1. tetragonal BeZnSn2As4 in I-42m: r²SCAN magnitude of e²qQ/h at the Zn site 6.22 MHz, highest nuclear quadrupole resonance frequency of zinc 1.87 MHz, electric field gradient V_zz at Sn -1.92 ×10²¹ V/m², Sn-site field-gradient asymmetry parameter 0.00, electric field gradient V_zz at As -17.7 ×10²¹ V/m², As-site field-gradient asymmetry parameter 0.51
2. Pd(001) on Li3PO4(010) (lithiophosphate structure): r²SCAN+rVV10 with HSE06 band edges Schottky barrier to the conduction band 4.70 eV
3. tetragonal Mo2O in I41/amd: r²SCAN current spin polarization (I_maj − I_min)/(I_maj + I_min) 0.00 %, smallest unscreened plasma frequency for any polarisation direction 3.86 eV, largest principal plasma frequency 5.25 eV, ρλ 9.8 10⁻¹⁶ Ω m², ρλ figure of merit along the optimum axis 8.6 10⁻¹⁶ Ω m², worst-axis ρλ product 13.6 10⁻¹⁶ Ω m²
4. SrRh(PO4)2 in C2/m: r²SCAN electric field gradient V_zz at Sr -9.29 ×10²¹ V/m², Sr-site field-gradient asymmetry parameter 0.22, magnitude of e²qQ/h at the Sr site 68.5 MHz, highest nuclear quadrupole resonance frequency of strontium 11.4 MHz, electric field gradient V_zz at Rh -15.0 ×10²¹ V/m², Rh-site field-gradient asymmetry parameter 0.62
5. Y3Pd8Au in Cm, Ag substituting for Pd (site 4 of 4), 1 in 24: WC (remark: doubtful: the cells may differ in a second way, such as a distortion that only some of them made, so their differences needn't come from the stated change) mean density of states in a window of roughly ±0.4 eV centred on E_F 0.463 states/eV per atom
6. trigonal NiZrTeO6 in P-31c: r²SCAN+U bulk/shear modulus ratio 2.31, longitudinal sound velocity 6.12 km/s, S-wave velocity V_S 3.21 km/s, average sound speed v_avg 3.59 km/s, θ_D 470 K, minimum lattice thermal conductivity 1.4 W/(m K)
7. SrZn2Al4 in Cmmm: r²SCAN atomic volume 19.2 Å3/atom
8. I-42m Cu2WS4(001) on R-3 BaSnF6(10-10): r²SCAN+rVV10 interfacial work of separation 0.22 J/m2, shortest interatomic distance across the interface 2.90 Å, interfacial dipole -0.20 eV